Tl3YPu2Se6 (space group C2/m) by r2SCAN+rVV10 → principal component of the electric field gradient at the yttrium site 0.99 ×10²¹ V/m², η_Q(Y) 0.48
MnZr4S8 (space group F-43m) by DFT (r2SCAN) → principal component of the electric field gradient at the manganese site 0.02 ×10²¹ V/m², principal component of the electric field gradient at the zirconium site 2.00 ×10²¹ V/m², η_Q(Zr) 0.03, Zr quadrupolar coupling magnitude 8.52 MHz, highest nuclear quadrupole resonance frequency of zirconium 2.56 MHz
AgMnO3 (space group Cmmm) by r2SCAN+U → principal component of the electric field gradient at the manganese site 2.47 ×10²¹ V/m², η_Q(Mn) 0.77, Mn quadrupolar coupling magnitude 19.7 MHz, highest nuclear quadrupole resonance frequency of manganese 5.41 MHz
ordered Hg0.5Cd0.5Se (space group R3m) by r2SCAN+rVV10 → principal component of the electric field gradient at the cadmium site 0.59 ×10²¹ V/m², η_Q(Cd) 0.00